Q: What does r²SCAN give for cubic Ca3SiN (space group Pm-3m, No. 221)?
A: The number of electrons in occupied 3p states per Si atom is 4.0, the mean energy of the filled silicon 3p states measured from the Fermi level is -0.80 eV, the number of electrons in occupied 2p states per N atom is 4.9 and the mean energy of the filled nitrogen 2p states measured from the Fermi level is -1.36 eV.

Task: estimate the r²SCAN+rVV10 result for AgF2 (space group Cmce).
Answer: number of electrons in occupied 4d states per Ag atom 9.3, barycentre of the filled part of the Ag 4d band referenced to the valence band edge E_v -2.50 eV, number of electrons in occupied 2p states per F atom 5.6 and barycentre of the filled part of the F 2p band referenced to the valence band edge E_v -3.56 eV